Crystal  Space group  System  Theory  Remark  Result
Tl$_{2}$FeBr$_{2}$F$_{2}$  C2/m  -  r2SCAN+U+rVV10  -  net moment 0.00 μB/atom
Bi$_{6}$MgO$_{8}$(SO$_{4}$)$_{2}$  C2  -  r2SCAN  -  elastic constant (C46) -3.6 GPa
SrAu$_{2}$In$_{2}$  I4/mmm  -  r2SCAN  -  mean Bader charge (Sr) 1.47 e; mean Bader charge (Au) -1.09 e; mean Bader charge (In) 0.36 e
Ac$_{2}$SnS$_{5}$  Pbam  -  r2SCAN  -  electrons per atom (filled shells, Ac 6d) 1.8; electrons per atom (filled shells, Ac 5f) 0.4; band centre from the valence band top (filled shells, Ac 5f) -2.59 eV; electrons per atom (filled shells, Sn 5s) 1.2; band centre from the valence band top (filled shells, Sn 5s) -7.84 eV; electrons per atom (filled shells, Sn 5p) 1.9
PtRuAl$_{2}$  Fm$\bar{3}$m  -  PBEsol  -  volume 13.5 Å³/atom
AgAlS$_{2}$  P3m1  -0.5% biaxial strain in the (10-10) plane  PET-OMAD-S (machine-learned potential)  -  lowest optical phonon at the zone centre (negative if imaginary) 44.58 cm⁻¹
CaCu$_{2}$Si$_{8}$O$_{20}$  P$\bar{4}$2$_{1}$c  -  r2SCAN  -  electron mass (in the ab plane) 26 m_e
DyTi$_{2}$Ga$_{4}$  I4/mmm  -  r2SCAN  -  quadrupole coupling size (Ga) 26.7 MHz; highest NQR line (Ga) 13.7 MHz
Li$_{2}$HgSnSe$_{4}$  I$\bar{4}$2m  temperature: 300  Boltzmann equation in PET-MAD, on a structure that the potential relaxed and DFT didn't  -  mean lattice thermal conductivity at 300 K by the Boltzmann equation in a learned potential 2.41 W/(m K); mean lattice thermal conductivity with one isotope of each element at 300 K by the Boltzmann equation in a learned potential 2.45 W/(m K); mean width of the phonons, as a share of their frequency, at 300 K by the Boltzmann equation in a learned potential 2.48 %; share of the lattice thermal conductivity that is tunnelling between modes at 300 K by the Boltzmann equation in a learned potential 2.55 %; share of the heat-carrying phonons' scattering that is by four-phonon collisions at 300 K by the Boltzmann equation in a learned potential 22.8 %; free path beyond which half of the heat is carried at 300 K by the Boltzmann equation in a learned potential 80.9 nm
NdRu2P2  I4/mmm  -  PBEsol  not the ground state  net moment 0.69 μB/atom
(01$\bar{1}$2)-oriented NiPtF$_{6}$ surface  R$\bar{3}$  terminated by a half layer of F, with 2 F and NiPt beneath  r2SCAN+U  -  filled surface states above valence top 0.24 eV; empty surface states below conduction bottom 0.12 eV; tensile surface stress averaged over directions 0.5 N/m
La$_{2}$AuSi  Amm2  -  r2SCAN  -  states at Fermi level with spin-orbit coupling 0.82 per eV per atom